DFT results

We ran DFT (r2SCAN) on triclinic CsRbHOCl [P1, triclinic] (+1.5% biaxial strain parallel to (001)) (remark: doubtful) and found that its shortest Cl–neighbor distance in the first coordination shell is 2.949 Å and its largest Cl–ligand distance in the first coordination shell is 2.949 Å.